When In24RuAs7Se24 (P1) is calculated with r2SCAN+rVV10, the volume of the conventional unit cell is 1585 Å³ and the number of atoms in the cell is 56.